1. MoO3 (space group Cmcm, orthorhombic): r2SCAN shifted to the HSE06 gap long-wavelength refractive index 2.30, high-frequency dielectric constant 5.28, refractive index at a wavelength of 589 nm 2.42, optical anisotropy Δn in the long-wavelength limit 0.221, birefringence Δn at 589 nm 0.285, Abbe coefficient 14; vs observed: MoO3 (Pnma): refractive index 2.3, electronic permittivity 5.7
2. NaSn(HPO4)F (space group Pnma): r2SCAN+rVV10 in-plane me* 0.81 m₀, electron DOS effective mass 1.7 m₀, conduction-band effective DOS at 300 K 5.7e+19 cm⁻³, gap to the next-higher conduction band 0.00 eV, effective hole mass 1.2 m₀, in-plane mh* 0.80 m₀
3. C2H6Zn (space group P21/c): HSE06 hybrid DFT calculated band-gap energy 5.46 eV
4. Rb4ThMo4O16 (space group C2/c, monoclinic), Ba substitutional on Rb, Wyckoff site 8f, x = 0.23, y = 0.25, z = 0.65, optimal growth conditions for forming this defect: r2SCAN with HSE06 band edges (remark: further charges may be stable) formation energy with the Fermi level at midgap -0.44 eV
5. Y3SbSe (space group Pnma, orthorhombic): r2SCAN+rVV10 NN Y–Se separation 2.75 Å, NN Y–Sb separation 3.17 Å
6. Ag2Ga2TeSe3 (space group C2, monoclinic): r2SCAN with spin–orbit coupling (remark: The undoped crystal's own electrons and holes change the coefficient by 10 μV/K or more up to 10¹⁸ per cm³ at 900 K, and the second set's often at heavier doping and lower temperature too. Those values hang on the gap, and on giving electrons and holes the same relaxation time. r2SCAN usually makes a gap too narrow. HSE06 gives these bands a gap of 1.29 eV) undoped electrical conductivity over relaxation time at 600 K 0.0015 ×10¹⁸ per Ω m s, undoped electrical conductivity over relaxation time at 900 K 0.040 ×10¹⁸ per Ω m s
7. C4H20Cl6Ir2O6 (space group P-1, triclinic): r2SCAN+D3(BJ) largest H–ligand distance in the first coordination shell 1.090 Å
8. La2HgO2 (space group I4/mmm): HSE06 hybrid DFT calculated band-gap energy 0.00 eV
9. Sc2GaGe (space group Amm2, orthorhombic): r2SCAN meta-GGA R at λ = 450 nm 43 %, R at λ = 550 nm 47 %, R at λ = 633 nm 41 %, R at λ = 650 nm 41 %
10. FeCoIn (space group I4mm, tetragonal): MACE-MPA-0 (machine-learned potential) lowest zone-centre optic mode frequency (negative when imaginary) 126.5 cm^-1
11. C10H10N2O7S2Zn2 (space group C2/c, monoclinic): r2SCAN+rVV10 absolute value of eQV_zz/h at the zinc nucleus 8.39 MHz, maximum zinc nuclear quadrupole resonance (NQR) frequency 2.40 MHz, electric field gradient Vzz at S -21.3 ×10²¹ V/m², EFG asymmetry parameter η at the S site 0.03, absolute value of eQV_zz/h at the sulfur nucleus 35.7 MHz, maximum sulfur nuclear quadrupole resonance (NQR) frequency 17.9 MHz
12. Na2OsF6 (space group P-31m, trigonal): r2SCAN meta-GGA 5d-projected electron count per Os site in the occupied bands 5.4, occupied Os 5d band centre relative to the VBM -4.06 eV, 2p-projected electron count per F site in the occupied bands 5.6, occupied F 2p band centre relative to the VBM -5.72 eV
13. C30H26Co3O16 (space group P-1, triclinic): r2SCAN+rVV10 opposite-spin valence band edge below the VBM 0.05 eV, energy separation between the spin-up and spin-down conduction band minima 0.01 eV
14. a-O-Ti (33.3 at.% Ti, balance O), Fe substitutional on Ti: HSE06 hybrid DFT (remark: this method failed its lab check; a learned potential made the glass; the carrier often lies away from the defect) site-to-site spread (1σ) of the (-2/-3) transition level above the valence band maximum 0.15 eV
15. Ba2MgZn3Al4 (space group P-4m2, tetragonal): r2SCAN meta-GGA real part of the dielectric constant at a wavelength of 633 nm -4.0, Im(ε) at 633 nm 23
16. PaVCo2H6 (space group R-3m, rhombohedral): r2SCAN meta-GGA wavelength of the dip in reflectivity 480 nm, reflectance R(λ_dip) 43 %
17. SrCaCuSe3 (space group Cmcm, orthorhombic): r2SCAN+rVV10 width of the hyperbolic frequency range 0.00 eV, absorptive part ε2 of the interband dielectric function averaged from 800 to 2500 nm 8.5
18. TiSnO4 (space group I41md, tetragonal), F substitutional on O, crystallographic site 8b, atomic coordinates (0, 0.2, 0.24): r2SCAN with HSE06 band edges (remark: further charges may be stable) (+/0) charge transition level above the VBM 3.11 eV, (+/0) charge transition level below the CBM 0.32 eV
19. Mg2MnTaO6 (space group P1, triclinic): r2SCAN with spin–orbit coupling anisotropy constant K 1.21 MJ/m³, anisotropy energy E_ani 0.80 meV per magnetic atom, μ₀H_K 6.9 T, magnetic hardness parameter 2.81, theoretical limit of the magnetic energy product (BH)_max 38 kJ/m³, spin magnetization 0.44 T
20. AgZn2AlO4 (space group I-42m, tetragonal): HSE06 hybrid DFT calculated band-gap energy 1.92 eV
21. Ti2RuRh (space group P4/mmm, tetragonal): r2SCAN meta-GGA (remark: metallic, and in good metals electrons carry most of the heat) ratio of bulk to shear moduli (K/G) 2.96, vl 6.08 km/s, transverse wave speed cT 2.93 km/s, Debye velocity 3.30 km/s, Debye temperature TD 402 K, amorphous limit of the lattice thermal conductivity 1.1 W/(m K)
22. KLi2SbCl6 (space group R-3, rhombohedral): r2SCAN+rVV10 3p-projected electron count per K site in the occupied bands 6.0, occupied K 3p band centre relative to the VBM -12.32 eV, 5s-projected electron count per Sb site in the occupied bands 2.0, occupied Sb 5s band centre relative to the VBM -6.91 eV, 5p-projected electron count per Sb site in the occupied bands 1.9, 3p-projected electron count per Cl site in the occupied bands 5.6
23. ScZn2Ge (space group P4/mmm, tetragonal): PET-MAD-S 1.6 (machine-learned potential) lowest zone-centre optic mode frequency (negative when imaginary) 80.40 cm^-1
24. K2WOCl5 (space group I4mm, tetragonal): r2SCAN+U+rVV10 volume per atom 24.8 Å³/atom
25. Rb3PdH5 (space group P4/mbm, tetragonal), hole carriers: HSE06 with spin–orbit coupling thermoelectric power (TEP) at 600 K with doping of 1e+18 per cubic centimetre 595 μV/K, thermoelectric power (TEP) at 600 K with doping of 1e+19 per cubic centimetre 397 μV/K, thermoelectric power (TEP) at 600 K with doping of 1e+20 per cubic centimetre 208 μV/K, thermoelectric power (TEP) at 600 K with doping of 1e+21 per cubic centimetre 74 μV/K
26. cubic Na (110) on trigonal Mg3Sb2 (10-11): r2SCAN+rVV10 shortest interatomic distance across the interface 3.02 Å, interfacial dipole -0.144 eV
27. VCoIrAl (space group F-43m, cubic): r2SCAN meta-GGA volume per atom 12.9 Å³/atom
28. BaTi2O5 (space group Pnma, orthorhombic), Pm substitutional on Ba: r2SCAN with HSE06 band edges (remark: further charges may be stable) spectral width of the emission at T = 300 K (h⁺ capture, initial q = 0) 0.62 eV
29. TaSn3Te4S2Se2 (space group Pm, monoclinic): vdW-DF2 mean density of states in a window of roughly ±0.4 eV centred on EF 0.347 states/eV per atom
30. CoAsS (space group Pca21): r2SCAN meta-GGA 3p-projected electron count per S site in the occupied bands 4.4, occupied S 3p band centre relative to the VBM -4.10 eV
31. Sr2Zn2Sb3 (space group C2/m, monoclinic): r2SCAN+rVV10 3d-projected electron count per Zn site in the occupied bands 10, occupied Zn 3d band centre relative to the VBM -7.74 eV, 5s-projected electron count per Sb site in the occupied bands 1.8, occupied Sb 5s band centre relative to the VBM -9.58 eV, 5p-projected electron count per Sb site in the occupied bands 4.6, occupied Sb 5p band centre relative to the VBM -2.61 eV
32. Ni7Ga (space group Fm-3m, cubic): r2SCAN meta-GGA bare conduction-electron plasma energy Ep 5.10 eV, plasmonic quality factor −ε1/ε2 at 633 nm 0.57, solar energy absorption of an opaque layer 29 %, daylight transmittance of a 10 nm film 24 %, absorptive part ε2 of the interband dielectric function averaged from 800 to 2500 nm 54